Computed values

Calculations on ScPdCuIn (F-43m) with DFT (r2SCAN) yield a states at the Fermi level per eV per atom of its element (Sc 3d) of 0.91, a states at the Fermi level per eV per atom of its element (Pd 4d) of 0.24, a states at the Fermi level per eV per atom of its element (Cu 3d) of 0.13, a states at the Fermi level per eV per atom of its element (In 5s) of 0.031 and a states at the Fermi level per eV per atom of its element (In 5p) of 0.52.

Calculations on tetragonal IrNb$_2$Rh (P4/mmm) with DFT (r2SCAN) yield a states at the Fermi level per eV per atom of its element (Nb 4d) of 0.95, a states at the Fermi level per eV per atom of its element (Rh 4d) of 0.42 and a states at the Fermi level per eV per atom of its element (Ir 5d) of 0.41.

With DFT (r2SCAN), we obtain for SrAg3Au2 (P6/mmm) a states at the Fermi level per eV per atom of its element (Sr 4d) of 0.43, a states at the Fermi level per eV per atom of its element (Ag 4d) of 0.059 and a states at the Fermi level per eV per atom of its element (Au 5d) of 0.052.

Calculations on Ni14CuSn (Amm2) with DFT (r2SCAN) yield a states at the Fermi level per eV per atom of its element (Ni 3d) of 1.16, a states at the Fermi level per eV per atom of its element (Cu 3d) of 0.14, a states at the Fermi level per eV per atom of its element (Sn 5s) of 0.064 and a states at the Fermi level per eV per atom of its element (Sn 5p) of 0.21.

Calculations on orthorhombic Ca$_3$Pd$_4$Si$_4$ (Immm) with DFT (r2SCAN) yield a states at the Fermi level per eV per atom of its element (Ca 3d) of 0.29, a states at the Fermi level per eV per atom of its element (Pd 4d) of 0.23 and a states at the Fermi level per eV per atom of its element (Si 3p) of 0.50.

Calculations on hexagonal Si$_2$Zr (P6$_2$22) with DFT (r2SCAN) yield a states at the Fermi level per eV per atom of its element (Zr 4d) of 0.69 and a states at the Fermi level per eV per atom of its element (Si 3p) of 0.20.

Calculations on monoclinic LaMg$_3$Si$_2$ (C2/m) with DFT (r2SCAN) yield a states at the Fermi level per eV per atom of its element (La 5d) of 0.72, a states at the Fermi level per eV per atom of its element (La 4f) of 0.068 and a states at the Fermi level per eV per atom of its element (Si 3p) of 0.14.

Calculations on orthorhombic Ir$_3$Rh$_2$W$_3$ (Immm) with DFT (r2SCAN) yield a states at the Fermi level per eV per atom of its element (W 5d) of 0.62, a states at the Fermi level per eV per atom of its element (Rh 4d) of 0.43 and a states at the Fermi level per eV per atom of its element (Ir 5d) of 0.43.

Calculations on Y2Sc5Ni2 (Cmce) with DFT (r2SCAN) yield a states at the Fermi level per eV per atom of its element (Y 4d) of 0.99, a states at the Fermi level per eV per atom of its element (Sc 3d) of 0.90 and a states at the Fermi level per eV per atom of its element (Ni 3d) of 0.34.

Calculations on pentlandite-type Co$_8$PdS$_8$ with DFT (r2SCAN) yield a states at the Fermi level per eV per atom of its element (Co 3d) of 0.63, a states at the Fermi level per eV per atom of its element (Pd 4d) of 0.095 and a states at the Fermi level per eV per atom of its element (S 3p) of 0.17.

With DFT (r2SCAN), we obtain for Sr2MnInS5 (Cmc2_1) a states at the Fermi level per eV per atom of its element (Sr 4d) of 0.014, a states at the Fermi level per eV per atom of its element (Mn 3d) of 0.20, a states at the Fermi level per eV per atom of its element (In 5s) of 0.00, a states at the Fermi level per eV per atom of its element (In 5p) of 0.004 and a states at the Fermi level per eV per atom of its element (S 3p) of 0.098.

Calculations on ErNiAl2 (Cmcm) with DFT (r2SCAN) yield a states at the Fermi level per eV per atom of its element (Er 5d) of 0.60, a states at the Fermi level per eV per atom of its element (Ni 3d) of 0.25 and a states at the Fermi level per eV per atom of its element (Al 3p) of 0.26.

With DFT (r2SCAN), we obtain for tetragonal As$_3$LaRh$_4$ (P4/mmm) a states at the Fermi level per eV per atom of its element (La 5d) of 0.74, a states at the Fermi level per eV per atom of its element (La 4f) of 0.12, a states at the Fermi level per eV per atom of its element (Rh 4d) of 0.43, a states at the Fermi level per eV per atom of its element (As 4s) of 0.040 and a states at the Fermi level per eV per atom of its element (As 4p) of 0.26.

With DFT (r2SCAN), we obtain for monoclinic C$_3$Mo$_2$Nb$_2$ (C2/m) a states at the Fermi level per eV per atom of its element (Nb 4d) of 0.58, a states at the Fermi level per eV per atom of its element (Mo 4d) of 0.83 and a states at the Fermi level per eV per atom of its element (C 2p) of 0.11.

Calculations on AuNb4Te8 (R-3m) with r2SCAN+rVV10 yield a states at the Fermi level per eV per atom of its element (Au 5d) of 0.12, a states at the Fermi level per eV per atom of its element (Nb 4d) of 1.24, a states at the Fermi level per eV per atom of its element (Te 5s) of 0.012 and a states at the Fermi level per eV per atom of its element (Te 5p) of 0.26.

With r2SCAN+rVV10, we obtain for monoclinic AsBi$_3$Se$_2$ (C2/c) a states at the Fermi level per eV per atom of its element (Bi 6s) of 0.011, a states at the Fermi level per eV per atom of its element (Bi 6p) of 0.75, a states at the Fermi level per eV per atom of its element (As 4s) of 0.096, a states at the Fermi level per eV per atom of its element (As 4p) of 0.13 and a states at the Fermi level per eV per atom of its element (Se 4p) of 0.14.

Calculations on rhombohedral Ag$_2$BiSe$_4$Sn (R3m) with DFT (r2SCAN) yield a states at the Fermi level per eV per atom of its element (Ag 4d) of 0.23, a states at the Fermi level per eV per atom of its element (Bi 6s) of 0.040, a states at the Fermi level per eV per atom of its element (Bi 6p) of 0.14, a states at the Fermi level per eV per atom of its element (Sn 5s) of 0.36, a states at the Fermi level per eV per atom of its element (Sn 5p) of 0.13 and a states at the Fermi level per eV per atom of its element (Se 4p) of 0.56.

With DFT (r2SCAN), we obtain for orthorhombic ordered Zr$_{0.8}$Ti$_{0.2}$ (Ibam) a states at the Fermi level per eV per atom of its element (Zr 4d) of 0.90 and a states at the Fermi level per eV per atom of its element (Ti 3d) of 0.98.

With DFT (r2SCAN), we obtain for FePd4Au3 (P4/mmm) a states at the Fermi level per eV per atom of its element (Fe 3d) of 0.33, a states at the Fermi level per eV per atom of its element (Pd 4d) of 0.25 and a states at the Fermi level per eV per atom of its element (Au 5d) of 0.11.

With DFT (r2SCAN), we obtain for rhombohedral CrMn$_3$Na$_4$Se$_8$ (R$\bar{3}$m) a states at the Fermi level per eV per atom of its element (Mn 3d) of 0.43, a states at the Fermi level per eV per atom of its element (Cr 3d) of 0.10 and a states at the Fermi level per eV per atom of its element (Se 4p) of 0.44.

Calculations on cubic CuGaPdPt (F$\bar{4}$3m) with DFT (r2SCAN) yield a states at the Fermi level per eV per atom of its element (Pd 4d) of 0.35, a states at the Fermi level per eV per atom of its element (Pt 5d) of 0.37, a states at the Fermi level per eV per atom of its element (Cu 3d) of 0.12, a states at the Fermi level per eV per atom of its element (Ga 4s) of 0.060 and a states at the Fermi level per eV per atom of its element (Ga 4p) of 0.42.

Calculations on La3IrGa (P-1) with DFT (r2SCAN) yield a states at the Fermi level per eV per atom of its element (La 5d) of 0.80, a states at the Fermi level per eV per atom of its element (La 4f) of 0.083, a states at the Fermi level per eV per atom of its element (Ir 5d) of 0.18, a states at the Fermi level per eV per atom of its element (Ga 4s) of 0.028 and a states at the Fermi level per eV per atom of its element (Ga 4p) of 0.38.

With DFT (r2SCAN), we obtain for cubic Co$_4$Mn$_3$Ti (Im$\bar{3}$m) a states at the Fermi level per eV per atom of its element (Ti 3d) of 0.15, a states at the Fermi level per eV per atom of its element (Mn 3d) of 0.49 and a states at the Fermi level per eV per atom of its element (Co 3d) of 0.37.

Calculations on monoclinic RuSi$_2$Sr (P2$_1$/m) with DFT (r2SCAN) yield a states at the Fermi level per eV per atom of its element (Sr 4d) of 0.34, a states at the Fermi level per eV per atom of its element (Ru 4d) of 0.59 and a states at the Fermi level per eV per atom of its element (Si 3p) of 0.22.

Calculations on tetragonal Ir$_2$Ti$_5$V (P$\bar{4}$m2) with DFT (r2SCAN) yield a states at the Fermi level per eV per atom of its element (Ti 3d) of 0.82, a states at the Fermi level per eV per atom of its element (V 3d) of 0.92 and a states at the Fermi level per eV per atom of its element (Ir 5d) of 0.26.

Calculations on tetragonal CuNi$_2$Pd (P4/mmm) with DFT (r2SCAN) yield a states at the Fermi level per eV per atom of its element (Ni 3d) of 1.01, a states at the Fermi level per eV per atom of its element (Pd 4d) of 0.32 and a states at the Fermi level per eV per atom of its element (Cu 3d) of 0.20.

Calculations on monoclinic La$_6$P$_2$S$_3$Se (C2/m) with r2SCAN+rVV10 yield a states at the Fermi level per eV per atom of its element (La 5d) of 0.57, a states at the Fermi level per eV per atom of its element (La 4f) of 0.12, a states at the Fermi level per eV per atom of its element (P 3p) of 0.072, a states at the Fermi level per eV per atom of its element (Se 4p) of 0.050 and a states at the Fermi level per eV per atom of its element (S 3p) of 0.052.

Calculations on TlCuOsO5 (C2/c) with r2SCAN+U yield a states at the Fermi level per eV per atom of its element (Tl 6s) of 0.066, a states at the Fermi level per eV per atom of its element (Tl 6p) of 0.021, a states at the Fermi level per eV per atom of its element (Cu 3d) of 0.13, a states at the Fermi level per eV per atom of its element (Os 5d) of 0.27 and a states at the Fermi level per eV per atom of its element (O 2p) of 0.075.

With DFT (r2SCAN), we obtain for cubic Fe$_2$MnV (F$\bar{4}$3m) a states at the Fermi level per eV per atom of its element (V 3d) of 0.51, a states at the Fermi level per eV per atom of its element (Mn 3d) of 0.50 and a states at the Fermi level per eV per atom of its element (Fe 3d) of 0.60.

Calculations on orthorhombic HfPZr (Pnma) with DFT (r2SCAN) yield a states at the Fermi level per eV per atom of its element (Hf 5d) of 0.91, a states at the Fermi level per eV per atom of its element (Zr 4d) of 0.66 and a states at the Fermi level per eV per atom of its element (P 3p) of 0.068.

Calculations on tetragonal Ba$_2$Pd$_4$PtSn$_3$ (P$\bar{4}$m2) with DFT (r2SCAN) yield a states at the Fermi level per eV per atom of its element (Ba 5d) of 0.53, a states at the Fermi level per eV per atom of its element (Pd 4d) of 0.33, a states at the Fermi level per eV per atom of its element (Pt 5d) of 0.64, a states at the Fermi level per eV per atom of its element (Sn 5s) of 0.067 and a states at the Fermi level per eV per atom of its element (Sn 5p) of 0.73.

With DFT (r2SCAN), we obtain for monoclinic Au$_6$Ba$_2$BiGa (C2/m) a states at the Fermi level per eV per atom of its element (Ba 5d) of 0.53, a states at the Fermi level per eV per atom of its element (Au 5d) of 0.10, a states at the Fermi level per eV per atom of its element (Ga 4s) of 0.12, a states at the Fermi level per eV per atom of its element (Ga 4p) of 0.59, a states at the Fermi level per eV per atom of its element (Bi 6s) of 0.027 and a states at the Fermi level per eV per atom of its element (Bi 6p) of 0.57.